- tetragonal Al2Co2Y (#139): r²SCAN electric field gradient V_zz at Y 0.95 ×10²¹ V/m², quadrupole asymmetry parameter for yttrium 0.04
- MgCrF6 (R-3): r2SCAN+U largest local moment 1.64 μ_B, saturation magnetic polarisation J_s 0.24 T, E(lowest non-FM order) − E(FM) 1 meV per magnetic atom
- V4As3 deposited on ZnO (10-10): r²SCAN γ_int 0.94 J m-2
- HgSn3SbP (P21/m), (001) surface, ending in Sb over 2 Sn: r2SCAN+rVV10 perpendicular relaxation of the outermost antimony atoms away from the slab's central plane 0.15 Å
- tetragonal Rh4YLa2Sb3 (#115): r²SCAN 5d-projected electron count per La site in the occupied bands 2.1, E_F-referenced center of mass of the occupied La 5d partial DOS -2.37 eV, 4f-projected electron count per La site in the occupied bands 0.2, E_F-referenced center of mass of the occupied La 4f partial DOS -1.81 eV, 4d-projected electron count per Y site in the occupied bands 2.1, E_F-referenced center of mass of the occupied Y 4d partial DOS -2.62 eV
- monoclinic AuAsO4 (#15), substitutional F impurity at the O site, site 8f at 0.02 0.23 0.07, in equilibrium with the phases into which the crystal would decompose: r2SCAN with HSE06 band edges formation energy E_f of the defect with charge +1 for a Fermi level at the top of the valence band -0.37 eV, formation energy E_f of the defect with charge 0 for a Fermi level at the top of the valence band 1.55 eV, formation energy E_f of the defect with charge -1 for a Fermi level at the top of the valence band 4.31 eV
- tetragonal AgPt9Fe2 (#123): r²SCAN plasma frequency 5.14 eV, r.m.s. Fermi speed 4.60 ×10⁵ m/s, product of electrical resistivity ρ and carrier mean free path λ 10.1 ×10⁻¹⁶ Ω m², minimum plasma frequency 4.69 eV, maximum plasma energy ħω_p 5.34 eV, ρλ product along the best axis 9.16 ×10⁻¹⁶ Ω m²
- Ba2AuZn (Amm2): r²SCAN bulk modulus K 24 GPa
- C2H8I6N4S2 (C2/c): r2SCAN+rVV10 d_NN(H–N) 1.01 Å, d_NN(C–N) 1.32 Å, d_NN(C–S) 1.73 Å, d_NN(S–I) 2.55 Å, d_NN(H–I) 2.71 Å, shortest I–I bond length 2.80 Å
- C7H3Br2N (C2/m): r2SCAN+rVV10 4p-projected electron count per Br site in the occupied bands 5.0, occupied Br 4p band center relative to the valence band maximum -2.21 eV
- hexagonal MnTaB4 (#191): r²SCAN magnitude of m_s(Mn) with SOC 2.89 μ_B, net μ_spin (SOC) 2.87 μB per formula unit
- tetragonal Zn2SeO (#115): PBEsol heat of formation -0.96 eV/atom
- tetragonal MgAgPO4 (#82): r²SCAN max. EO coefficient r_ij 3.18 pm/V, maximum electro-optic figure of merit n³r 13.6 pm/V, maximum electro-optic figure of merit n³r/ε (ε along the field) 2.27 pm/V
- tetragonal Bi2Pt7PdP2 (#139): r²SCAN ρλ figure of merit along the worst transport axis 26.0 ×10⁻¹⁶ Ω m²
- tetragonal Ga2PtIrCa (#129): r²SCAN CIELAB lightness L* 82, CIE a* 0.00, b* 7, chroma (C*_ab) 7
- monoclinic NiCO4 (#4): r2SCAN+U shear modulus 34.0 GPa, Young's modulus E 88.9 GPa, Poisson's ratio ν 0.31, density ρ 3.56 g/cm³, bulk modulus 72.4 GPa, universal anisotropy index A^U 0.96